We ran rev-vdW-DF2 on Hf3Pt2 in P-3m1 and found that its conventional cell volume is 104.0 Å³ and its number of formula units Z is 1.
We ran r2SCAN on AlBiCa4 in P4mm and found that its conventional cell volume is 199.0 Å³ and its number of atoms in the cell is 6.
We ran r2SCAN on Ba(N3)2 in P21/m and found that its conventional cell volume (Z = 2) is 227.5 Å³.
When AlAsGaSb in P3m1 is calculated with PBEsol, the conventional cell volume is 103.9 Å³, the number of atoms in the cell is 4 and the volume per atom is 25.98 Å³.
When Fe3Nb3SbTe3 in R3m is calculated with r2SCAN+rVV10, the conventional cell volume (hexagonal axes, 30 atoms) is 600.3 Å³ and the volume per atom is 20.01 Å³.
When MgS in R3m is calculated with r2SCAN, the conventional cell volume (hexagonal axes, Z = 9) is 408.4 Å³.
We ran PBEsol on AsS2Sc in P1 and found that its conventional cell volume is 182.6 Å³, its number of formula units Z is 2 and its volume per atom is 22.83 Å³.
When B2CRh2Y in I4/mmm is calculated with TM, the conventional cell volume is 145.9 Å³ and the number of atoms in the cell is 12.